Calculated properties

At the HSE06 level, rhombohedral Al3 Ta2 W1 in R-3m, No. 166 shows a volume of the conventional unit cell (hexagonal axes) of 287.1 Å³ and a number of atoms in the cell of 18.
At the PET-OMAD-S (machine-learned potential) level, tetragonal In2 S1 Sn1 in I-42d, No. 122 shows a volume of the unit cell of 488.2 Å³ and a number of atoms in the cell of 16.
According to vdW-DF3-opt1, AlBN2 in Pmn21 has a cell volume (Z = 2) of 64.52 Å³.
According to r2SCAN+rVV10, tetragonal Al5 Cu4 Rh1 in P4/m, No. 83 has a unit-cell volume of 128.7 Å³ and a number of formula units Z of 1.
At the MACE-MPA-0 (machine-learned potential) level, monoclinic O7 Pb1 Si2 Zr1 in C2, No. 5 shows a conventional cell volume of 297.8 Å³ and a number of atoms in the cell of 22.
At the r2SCAN+rVV10 level, RbAgTiTe3 in P21/m shows a volume of the unit cell (Z = 2) of 362.3 Å³.
At the HSE06 level, orthorhombic Au1 Cr1 O2 in Cmcm, No. 63 shows a cell volume V of 191.6 Å³, a number of atoms in the cell of 16 and a volume per atom of 11.98 Å³.
At the r2SCAN+D3(BJ) level, trigonal Hf2 S7 Se1 Zr2 in P3m1, No. 156 shows a cell volume of 273.3 Å³ and a number of formula units Z of 1.
According to SCAN+rVV10, orthorhombic H2 I1 Rb1 in Pmmn, No. 59 has a unit cell volume of 215.1 Å³, a number of atoms in the cell of 8 and a volume per atom of 26.89 Å³.
At the r2SCAN+U level, ZnMoO4 in P2/c shows a unit cell volume of 130.8 Å³ and a number of atoms in the cell of 12.
According to PET-OMat-S (machine-learned potential), hexagonal Al2 Rh3 Y1 in P6/mmm, No. 191 has a unit cell volume (Z = 1) of 102.1 Å³ and a volume per atom of 17.01 Å³.
At the PBEsol level, orthorhombic In2 P4 Sn1 Zn1 in Pmm2, No. 25 shows a unit cell volume (8 atoms) of 191.1 Å³ and a volume per atom of 23.89 Å³.